First-principles data

Sr3RaBr8 (I4/mmm)
functional: r2SCAN+rVV10
energy above hull (E_hull): 33 meV atom⁻¹
atomization energy per atom: 4.03 eV atom⁻¹
calculated density: 4.47 g/cm^3
energy of formation including the spin-orbit interaction: -2.410 eV atom⁻¹

TaMnFeSn (F-43m)
functional: r2SCAN
average Ta vibrational frequency ωav: 121 cm⁻¹
average Mn vibrational frequency ωav: 211 cm⁻¹
average Fe vibrational frequency ωav: 192 cm⁻¹
average Sn vibrational frequency ωav: 151 cm⁻¹

Al6Ge5 (R-3c), self-trapped hole (STH)
functional: r2SCAN
remark: no self-trapped carrier was found
energy gain of the trapped state over the delocalized state: 0.00 eV

Cu2Ga2Se3S (C2), electrons
functional: r2SCAN with spin–orbit coupling
remark: The undoped crystal's own electrons and holes change the coefficient by 10 μV/K or more up to 10¹⁸ per cm³ at 900 K, and the second set's often at heavier doping and lower temperature too. Those values hang on the gap, and on giving electrons and holes the same relaxation time. r2SCAN usually makes a gap too narrow. HSE06 gives these bands a gap of 1.51 eV
S at carrier concentration 1e+18 cm⁻³ and T = 300 K: -214 μV K⁻¹
S at carrier concentration 1e+19 cm⁻³ and T = 300 K: -74 μV K⁻¹
S at carrier concentration 1e+20 cm⁻³ and T = 300 K: -23 μV K⁻¹

In3V2Nb4C3 (C2/c)
functional: r2SCAN
NN V–C separation: 2.05 Å
NN Nb–C separation: 2.16 Å
NN Nb–In separation: 2.99 Å

AcNd2K3Te6 (C2/m)
functional: r2SCAN+rVV10 shifted to the HSE06 gap
remark: 4f levels left out
calculated E_onset − Eg: 0.62 eV
direct optical absorption onset E_onset at 10 μm⁻¹: 2.86 eV
α_dir(589 nm): 0.00 per μm
ideal PCE at 0.5 μm absorber thickness (direct transitions only): 6.6 %

La2GeI2 (R-3m)
functional: HSE06
calculated monolayer bandgap Eg: 0.73 eV

LaAu6Al (P4/mmm)
functional: r2SCAN
calculated band gap including spin-orbit coupling: 0.00 eV